When NbCo3S4 (P-43m, #215) is calculated with HSE (remark: not the ground state), the net moment is 6.0 μB/formula unit.
We ran HSE on MgBeMn2Te4 (Cm, #8) and found that its magnetic moment is 0.00 μB per formula unit.
We ran HSE12s on Fe2Si (P-3m1, #164) (remark: doubtful: the cells may be in different spin or electronic states, so their differences needn't come from the stated change; other calculations of this phase find no net moment) and found that its total moment μ_tot is 5.57 μB per formula unit.
We ran r²SCAN on MnScO3 (R3m, #160) (remark: the magnetic order is undecided) and found that its total magnetic moment per formula unit is 0.00 μB.